- Ti3GeN2 [P63/mmc]: DFT-r2SCAN average volume per atom 11.6 A^3/atom
- tetragonal Y2VRu5Si2 [P4/mbm]: DFT-r2SCAN imaginary dielectric function ε_2 (interband only) at 3 eV 21, imaginary dielectric function ε_2 (interband only) at 5 eV 10
- monoclinic Hf2FeP [P21/m]: DFT-r2SCAN ⟨V_Bader⟩(Hf) 14.4 Å^3, ⟨V_Bader⟩(Fe) 17.3 Å^3, ⟨V_Bader⟩(P) 19.7 Å^3
- CaZnO2 [R-3m]: DFT-HSE06 computed E_gap 3.79 eV